DFT results

r²SCAN gives Sr5Au2In (space group I4/mcm) a luminous transmittance of a 10 nm thick film of 40 %, a spectral width of the hyperbolic regime of 0.00 eV and an interband ε_2 averaged over 800–2500 nm of 30. r²SCAN gives potassium graphitide (KC8) (space group Fddd) a luminous transmittance of a 10 nm thick film of 95 %, a spectral width of the hyperbolic regime of 1.04 eV and an interband ε_2 averaged over 800–2500 nm of 3.1. r²SCAN predicts that Ba2NiAu (space group Amm2) has a luminous transmittance of a 10 nm thick film of 30 %, a spectral width of the hyperbolic regime of 0.00 eV and an interband ε_2 averaged over 800–2500 nm of 20. r²SCAN predicts that YPd2Sn (space group P63/mmc) has a luminous transmittance of a 10 nm thick film of 62 %, a spectral width of the hyperbolic regime of 0.00 eV and an interband ε_2 averaged over 800–2500 nm of 24. r²SCAN gives Sr4Ta3O10 (space group I4/mmm) a luminous transmittance of a 10 nm thick film of 91 %, a spectral width of the hyperbolic regime of 0.00 eV and an interband ε_2 averaged over 800–2500 nm of 9.2. r²SCAN gives Gd6C3Cl5 (space group C2/m) a luminous transmittance of a 10 nm thick film of 65 %, a spectral width of the hyperbolic regime of 0.52 eV and an interband ε_2 averaged over 800–2500 nm of 5.4. r²SCAN gives KBaHg6 (space group P-6m2) a luminous transmittance of a 10 nm thick film of 63 %, a spectral width of the hyperbolic regime of 0.00 eV and an interband ε_2 averaged over 800–2500 nm of 27. r²SCAN predicts that PbGaTeO6 (space group P-31c) has a luminous transmittance of a 10 nm thick film of 76 %, a spectral width of the hyperbolic regime of 0.16 eV and an interband ε_2 averaged over 800–2500 nm of 0.01. r²SCAN gives hafnium diphosphide (HfP2) (space group I4/mcm) a luminous transmittance of a 10 nm thick film of 34 %, a spectral width of the hyperbolic regime of 0.03 eV and an interband ε_2 averaged over 800–2500 nm of 5.6. r2SCAN+rVV10 predicts that Ag2I2Cl5 (space group C2/m) has a luminous transmittance of a 10 nm thick film of 67 %, a spectral width of the hyperbolic regime of 1.04 eV and an interband ε_2 averaged over 800–2500 nm of 1.3. r²SCAN gives Sc6CO3N2 (space group C2/m) a luminous transmittance of a 10 nm thick film of 91 %, a spectral width of the hyperbolic regime of 0.00 eV and an interband ε_2 averaged over 800–2500 nm of 0.39. r²SCAN gives Zn2In2F7 (space group C2/m) a luminous transmittance of a 10 nm thick film of 94 %, a spectral width of the hyperbolic regime of 1.38 eV and an interband ε_2 averaged over 800–2500 nm of 0.00.